DFT results

According to r2SCAN+D4, CuF3 (C2/m) (remark: other calculations of this phase find no net moment) has a net moment per formula unit of 2.0 μB.

According to r2SCAN, Ti3W10C13 (No. 166) has a magnetic moment of 0.00 μB/formula unit.